formula; space group; case; functional; result
AgNiRuF6; P-31c; -; r²SCAN+U; electron effective mass in the ab plane 22 m_0
Sc11Ni4Ga9; Cmmm; -; r2SCAN; enthalpy of formation -0.67 eV per atom
ordered ZnAs1.25P0.75; P1; -; PET-OMat-S+D3(BJ) (machine-learned potential); "Hill shear modulus 36.20 GPa; Young's modulus (Voigt–Reuss–Hill average) 91.25 GPa; Γ-point frequency of the computational cell's topmost phonon branch 377.9 cm^-1; E_mix (ref. ZnP2 and ZnAs2, both Pna21) 19.43 meV atom⁻¹; Poisson's ratio (Voigt–Reuss–Hill average) 0.260; longitudinal acoustic velocity (polycrystalline average) 4.929 km s⁻¹"
Mg2Sn3O8; P63mc; at 600 K; r2SCAN; "median mean free path Λ of thermal energy carriers 42 nm; median group speed of heat-conducting phonon modes 3.2 km s⁻¹; median relaxation time of heat-carrying phonons 11 ps"
SrLa3Ni; Pm-3m; -; r2SCAN; "C_abs/V of a small sphere in water (400–700 nm) 22 μm²/μm³; C_abs/V of a small sphere in water (700–1350 nm) 6.4 μm²/μm³"
MgBe2Se3; Cmc21; (010) facet; r2SCAN; surface energy 0.47 J/m^2
HfZr2GeC4; P3m1; -; PBEsol; wavenumber of the lowest-lying optical phonon at the Brillouin zone centre (negative if imaginary) 51.48 cm^-1
PtTe4; C2/m; (111) facet; r²SCAN+rVV10; electron work function 4.92 eV
Sn2PtSe6; P-31m; (0001) in-plane biaxial strain of +1.5%, no out-of-plane cell relaxation; rev-vdW-DF2; "strain energy Es 4.919 meV atom⁻¹; average in-plane stress (σxx + σyy)/2 (tensile > 0) 1.976 GPa"
PdCu14Ge; Amm2; -; r2SCAN; "average QTAIM charge of Pd -0.43 e; average QTAIM charge of Cu 0.02 e; average QTAIM charge of Ge 0.08 e"
ScRu3C; Pm-3m; -; r2SCAN; "pressure derivative of the highest mode frequency 5.5 cm-1/GPa; γi of the highest-frequency mode 2.65; minimum Grüneisen coefficient of vibrational modes with wavenumbers of at least 50 cm-1 1.5; volumetric elastic modulus 252 GPa"
HfTa3B4; Pmm2; -; r2SCAN; worst-axis ρ0λ 28.7 ×10⁻¹⁶ Ω m²
ordered Ge0.0625Si0.9375; P1; -; HSE06; V/N 20.3 Å3/atom
Cs3SrMg2H9; P-3m1; -; r2SCAN; "Vzz(Sr) -0.77 ×10²¹ V/m²; EFG asymmetry parameter η at the Sr site 0.00; modulus of the strontium nuclear quadrupole coupling e²Qq/h 5.69 MHz; position of the highest-frequency peak in the strontium NQR spectrum 0.948 MHz; Vzz(Mg) 0.14 ×10²¹ V/m²; EFG asymmetry parameter η at the Mg site 0.00"
Cd2Sn2As3P; C2; -; HSE06; "calculated smallest direct band-gap energy Eg,dir 0.44 eV; calculated Eg (with SOC) 0.38 eV"
WPt2Cu; Pmmm; -; PBEsol; bulk elastic modulus 278 GPa